## tungsten mononitride (WN) (Pnma, No. 62)
PET-OMAD-S (machine-learned potential) results
lowest optical phonon at the zone centre (negative if imaginary): 123.5 cm⁻¹
mean linear thermal expansion coefficient at 300 K: 6.103 10⁻⁶/K
mean Grüneisen parameter at 300 K: 1.991
heat capacity at constant pressure at 300 K: 38.68 J/(mol K)
entropy at 298.15 K: 39.66 J/(mol K)

## RhRu (P-6m2, No. 187)
PBEsol results
entropy at 298.15 K: 58.64 J/(mol K)

## Sn13Ni4Ca7 (P4/m, No. 83)
r²SCAN results
energy above hull: 1 meV/atom
cohesive energy: 3.67 eV/atom
states at Fermi level: 0.42 per eV per atom
unenhanced Sommerfeld coefficient: 24.0 mJ/(mol K²)
density: 5.93 g/cm³
formation energy with spin-orbit coupling: -0.522 eV/atom

## Al4CuIr2Ru (P4mm, No. 99)
PBEsol+DMFT results
electronic heat capacity coefficient γ: 4.320 mJ/(mol K²)

## CuLuO2 (R-3m, No. 166)
r2SCAN, harmonic, at constant volume results
harmonic heat capacity at 298 K by r2SCAN: 81.2 J/(mol K)

## Th2Ce3LaP6 (C2/m, No. 12)
r2SCAN+rVV10 results
energy above hull: 2 meV/atom
cohesive energy: 6.04 eV/atom
states at Fermi level: 0.51 per eV per atom
unenhanced Sommerfeld coefficient: 14.4 mJ/(mol K²)
density: 6.47 g/cm³
formation energy with spin-orbit coupling: -1.772 eV/atom

## Al5Au2Y (Immm, No. 71)
r²SCAN results
energy above hull: 78 meV/atom
cohesive energy: 4.13 eV/atom
states at Fermi level: 0.26 per eV per atom
unenhanced Sommerfeld coefficient: 4.88 mJ/(mol K²)
density: 6.94 g/cm³
formation energy with spin-orbit coupling: -0.541 eV/atom

## BiIn4P3 (P-43m, No. 215)
r²SCAN results
mean linear thermal expansion coefficient at 300 K: 5.435 10⁻⁶/K
mean Grüneisen parameter at 300 K: 0.689
heat capacity at constant pressure at 300 K: 186.32 J/(mol K)
entropy at 298.15 K: 291.76 J/(mol K)

## indium disilicate (In2Si2O7) (C2/m, No. 12)
r²SCAN results
mean linear thermal expansion coefficient at 300 K: 2.265 10⁻⁶/K
mean Grüneisen parameter at 300 K: 0.491
heat capacity at constant pressure at 300 K: 186.0 J/(mol K)
entropy at 298.15 K: 181.8 J/(mol K)

## Co2HfB2 (I4/mmm, No. 139)
r²SCAN results
energy above hull: 14 meV/atom
cohesive energy: 6.27 eV/atom
states at Fermi level: 0.32 per eV per atom
unenhanced Sommerfeld coefficient: 3.80 mJ/(mol K²)
density: 10.56 g/cm³
formation energy with spin-orbit coupling: -0.630 eV/atom

## Ca4Pt (Cmce)
r2SCAN+rVV10 results
energy above hull: 36 meV/atom
cohesive energy: 3.45 eV/atom
states at Fermi level: 0.60 per eV per atom
unenhanced Sommerfeld coefficient: 7.10 mJ/(mol K²)
density: 3.26 g/cm³
formation energy with spin-orbit coupling: -0.430 eV/atom

## europium disilicide (EuSi2) (P6/mmm, No. 191)
r²SCAN results
energy above hull: 40 meV/atom
cohesive energy: 4.37 eV/atom
states at Fermi level: 0.48 per eV per atom
unenhanced Sommerfeld coefficient: 3.39 mJ/(mol K²)
density: 5.66 g/cm³
lab value: EuSi2 (tetragonal, I41/amd): density 5.46 g/cm³

## HgPtTi (P4/nmm, No. 129)
PBEsol+DMFT results
electronic heat capacity coefficient γ: 8.304 mJ/(mol K²)

## Au8InGa2 (C2/m)
r²SCAN results
energy above hull: 29 meV/atom
cohesive energy: 3.33 eV/atom
states at Fermi level: 0.23 per eV per atom
unenhanced Sommerfeld coefficient: 6.1 mJ/(mol K²)
density: 15.23 g/cm³
formation energy with spin-orbit coupling: -0.110 eV/atom

## PaSr2Cs3S6 (C2/m, No. 12)
r2SCAN+rVV10 results
isochoric heat capacity (50 K): 115 J/(mol K)
isochoric heat capacity (100 K): 206 J/(mol K)
isochoric heat capacity (200 K): 268 J/(mol K)
isochoric heat capacity (298 K): 284 J/(mol K)
isochoric heat capacity (600 K): 295 J/(mol K)
isochoric heat capacity (1000 K): 298 J/(mol K)

## arsenic triselenide (As2Se3) (P-1, No. 2)
r2SCAN+rVV10 results
isochoric heat capacity (50 K): 51.5 J/(mol K)
isochoric heat capacity (100 K): 85.5 J/(mol K)
isochoric heat capacity (200 K): 111.0 J/(mol K)
isochoric heat capacity (298 K): 118.0 J/(mol K)
isochoric heat capacity (600 K): 123.0 J/(mol K)
isochoric heat capacity (1000 K): 124.0 J/(mol K)
lab value: As2Se3 (phase not stated): heat capacity 29.012 cal/(mol K) (298 K)